We ran LDA on LiYPdSn in F-43m, cubic and found that its volume of the conventional unit cell (16 atoms) is 284.9 Å³ and its volume per atom is 17.80 Å³.
When YScMg6 in P-43m, cubic is calculated with r²SCAN, the unit cell volume (Z = 4) is 780.2 Å³ and the volume per atom is 24.38 Å³.
When Au2SbO3 in P-1, triclinic is calculated with r2SCAN+rVV10, the cell volume V is 324.7 Å³, the number of atoms in the cell is 24 and the volume per atom is 13.53 Å³.
We ran r2SCAN+rVV10 on NaLa2IrO6 in P21/c, monoclinic and found that its unit cell volume is 263.8 Å³, its number of atoms in the cell is 20 and its volume per atom is 13.19 Å³.
We ran r²SCAN on GdNiO3 in R-3c, rhombohedral (remark: doubtful: the cells may be in different spin or electronic states, so their differences needn't come from the stated change) and found that its unit cell volume (hexagonal axes, 30 atoms) is 318.3 Å³.
We ran r²SCAN on half-Heusler LiZnP and found that its cell volume V is 185.4 Å³ and its number of formula units Z is 4.
When KMgH3 in Pm-3m, cubic is calculated with GGA-PBE, the conventional cell volume (5 atoms) is 64.78 Å³.
When Nb3Ni in Pm-3n, cubic is calculated with r²SCAN, the conventional cell volume (8 atoms) is 130.3 Å³.
When CrRh4NiZn2 in P4/mmm, tetragonal is calculated with GGA-PBEsol, the unit cell volume (8 atoms) is 101.9 Å³.
When Li2PbCdO4 in I-42m is calculated with r²SCAN, the unit cell volume (Z = 2) is 201.4 Å³.
We ran r2SCAN+rVV10 on SD-Li2PO2N and found that its unit cell volume is 225.8 Å³ and its number of formula units Z is 4.
We ran PET-MAD (a learned potential that was trained on r2SCAN), at its own relaxed structure and not DFT's on zinc-blende InP in F-43m and found that its volume of the conventional unit cell is 205.8 Å³ and its number of atoms in the cell is 8.